First-principles data

PBEsol gives Au₂CdGeSe₂Te₂ in Fmm2 a ΔHf of -0.08 eV/atom.